[SOGGA] MgCrFe₂B₄ (Pmmm, no. 47) (remark: other calculations of this phase find no net moment): total magnetic moment = 2.08 μB per formula unit